{"formula": "YbGd2In3", "sg": "P-3m1", "xc": "GGA-PBEsol", "remark": "doubtful: the cell and its end members may not have kept one structure", "energy of mixing from YbIn and GdIn in the Pm-3m structure [meV/atom]": 3.163}